TiNa$_2$Cs$_2$Te$_4$ [C222] by r2SCAN+rVV10 → cell volume V 744.1 Å³, number of atoms in the cell 18, volume per atom 41.34 Å³
Hf3Ta5C4 [Pmc21] by r2SCAN → cell volume V 350.9 Å³, number of formula units Z 2
Ag$_2$CuRbSe$_2$ [C2/m] by PET-OMat-S (machine-learned potential) → cell volume V 379.8 Å³, number of atoms in the cell 12
Mo$_2$HfSi$_2$C$_5$ [R3m] by PBEsol → cell volume V (hexagonal axes) 368.3 Å³, number of formula units Z 3
gallium antimonide-I by revTPSS → cell volume V 229.5 Å³, number of formula units Z 4
K2TiTeS2 [Cmcm, orthorhombic] by r2SCAN+rVV10 → cell volume V 677.3 Å³, number of formula units Z 4
FeLiSe$_2$ [Cm] by r2SCAN+rVV10 → cell volume V 544.6 Å³, number of formula units Z 6, volume per atom 22.69 Å³
cobalt tantalate [P4$_2$/mnm] by r2SCAN → cell volume V (18 atoms) 205.4 Å³, volume per atom 11.41 Å³
HfTiVN3 [Imm2] by HSE06 → cell volume V (12 atoms) 118.9 Å³
Nb$_4$Bi$_4$O$_{15}$Cl$_2$ [P$\bar{1}$] by r2SCAN+D4 → cell volume V 374.2 Å³, number of atoms in the cell 25, volume per atom 14.97 Å³
TlCdPtSr$_5$ [Fmmm] by r2SCAN → cell volume V 2291 Å³, number of atoms in the cell 64, volume per atom 35.80 Å³
wurtzite indium nitride by PET-MAD-S 1.6 (machine-learned potential) → cell volume V 62.18 Å³, number of atoms in the cell 4
Ag3Au5 [Amm2] by r2SCAN+SOC → cell volume V (16 atoms) 277.1 Å³
nickel monosilicide [Fm$\bar{3}$m] by GFN1-xTB (tight binding) → cell volume V (Z = 4) 116.0 Å³
HoPdSn [P-62m] by r2SCAN → cell volume V 192.2 Å³, number of atoms in the cell 9
Co$_3$Ir$_3$Nb$_2$ [P$\bar{4}$m2] by PBEsol → cell volume V (Z = 1) 105.6 Å³
PaY$_3$Cs$_4$S$_8$ [R$\bar{3}$m] by r2SCAN+rVV10 → cell volume V (hexagonal axes, Z = 3) 1380 Å³
CuSrCdO$_3$ [Imm2] by LDA → cell volume V 151.5 Å³, number of formula units Z 2
Na3As-type lithium phosphide by r2SCAN → cell volume V (8 atoms) 117.0 Å³
Sn$_4$PtBa [Cmcm] by r2SCAN → cell volume V (24 atoms) 642.5 Å³, volume per atom 26.77 Å³
MoTa$_{12}$O$_{33}$ [C2] by r2SCAN+rVV10 → cell volume V 1262 Å³, number of atoms in the cell 92
indium phosphide [P4$_2$/mnm] by HSE06 → cell volume V (Z = 4) 216.7 Å³, volume per atom 27.08 Å³
AlInPt$_6$ [P4/mmm] by r2SCAN → cell volume V 123.6 Å³, number of formula units Z 1
ZrHfS$_4$ [C2/m] by PET-MAD-S 1.6+D3(BJ) (machine-learned potential) → cell volume V 275.9 Å³, number of formula units Z 2, volume per atom 23.00 Å³
Na$_2$CsBO$_3$ [Pmmn] by PBE → cell volume V 210.1 Å³, number of formula units Z 2
MoRePAs$_3$ [Cm] by r2SCAN → cell volume V (Z = 2) 194.4 Å³, volume per atom 16.20 Å³
SrCu6HgIn6O14 [R-3] by PBEsol → cell volume V (hexagonal axes) 1200 Å³, number of formula units Z 3
V$_4$CrMg$_3$P$_{16}$O$_{48}$ [P2] by r2SCAN+U → cell volume V (Z = 1) 876.2 Å³
NbSiC2 [P3m1] by PBEsol → cell volume V 97.17 Å³, number of atoms in the cell 8
Mn3CuPo4 [P4/nmm] by r2SCAN → cell volume V 493.0 Å³, number of atoms in the cell 16
W$_4$Zn$_3$MgO$_{16}$ [C2] by r2SCAN → cell volume V 528.6 Å³, number of formula units Z 2
AlIn$_6$As$_6$Sb [R3m] by MACE-MPA-0 (machine-learned potential) → cell volume V (hexagonal axes) 1242 Å³, number of atoms in the cell 42, volume per atom 29.58 Å³